Simulation summary

## Sr2HoRuO6 (P21/c), (010) surface, ending in O over O and Sr, from the bulk band edges
HSE results
remark: 4f levels left out
surface ionization energy: 6.6 eV

## hexagonal TaB₂ (0001)/rhombohedral Sr₂NI (0001) interface
r2SCAN+rVV10 results
shortest distance across: 2.98 Å
interface dipole: 1.01 eV

## CaRh2B2 (Fddd), electrons
HSE06 with spin–orbit coupling results
highest power factor over relaxation time (300 K): 0.0011 ×10¹⁰ W/(m K² s)
highest power factor over relaxation time (600 K): 0.19 ×10¹⁰ W/(m K² s)
highest power factor over relaxation time (900 K): 0.76 ×10¹⁰ W/(m K² s)

## 10H-ZnS (P63mc), F on S's site, site 2b at 1/3 2/3 0.18
r2SCAN with HSE06 band edges results
remark: further charges may be stable
transition level above valence band (+1/-1): 2.59 eV
transition level below conduction band (+1/-1): 0.79 eV

## La₂RhAs₂ (P6₃/mmc, #194)
PET-MAD-S 1.6 (machine-learned potential) results
formation energy: -1.4 eV per atom

## CoV₃O₈ (P1, #1), 300 K
r2SCAN+U results
lattice thermal conductivity (a): 4.6 W/(m K)
lattice thermal conductivity (b): 3.6 W/(m K)
lattice thermal conductivity (c): 3.4 W/(m K)

## V7Co (I4/mmm)
r²SCAN results
magnetic moment: 0.0 μB per atom

## BaAgS2 (Cmcm)
HSE results
volume: 26 Å³ per atom

## Cu2CrTe4 (I-42m)
HSE results
computed band gap: 0.0 eV

## PKU-5 (Al4B6O15), temperature: 300
r²SCAN results
lattice thermal conductivity along c at 300 K by the Boltzmann equation in r2SCAN: 23.31 W/(m K)
ratio of the lattice thermal conductivity to the linear expansion at 300 K in r2SCAN: 3.76 MW/m

## SrCr₂O₇ (P4₂/nmc, #137)
r²SCAN results
electron density of states mass: 9.0 m_e
effective density of conduction states at 300 K: 6.8e+20 per cm³
distance to the next conduction band: 0.00 eV
hole mass: 32 m_e
hole density of states mass: 19 m_e
effective density of valence states at 300 K: 2.1e+21 per cm³

## YPd2Ga (Pnma), (100) surface, 10.9 Å film
optPBE-vdW results
remark: doubtful: it includes the strain energy of another functional's geometry
surface energy: 1.5 J/m²

## Sr₃Rh₃Ga₈ (Immm, #71)
r²SCAN results
unscreened plasma energy of free electrons: 3.13 eV
least unscreened plasma energy over polarisations: 2.83 eV
lowest plasmon: 13.28 eV
plasmonic quality −ε1/ε2 at 633 nm: 0.10
sunlight absorbed by an opaque piece: 41 %
daylight through a 10 nm film: 26 %

## CaFe₄Ga₈ (I4/mmm, #139)
r²SCAN results
nearest neighbours (Fe–Fe): 2.54 Å
nearest neighbours (Fe–Ga): 2.54 Å
nearest neighbours (Ca–Ga): 2.92 Å

## B2 ScRh (Pm-3m), neutral Sc vacancy, Sc-rich
r²SCAN results
formation energy: 3.4 eV

## RbBe₂F₅ (C2, #5)
r²SCAN results
elastic constant (C44): 16.7 GPa
elastic constant (C55): 20.7 GPa
elastic constant (C66): 20.3 GPa
elastic constant (C15): 5.8 GPa
elastic constant (C25): -15.1 GPa
elastic constant (C35): -0.9 GPa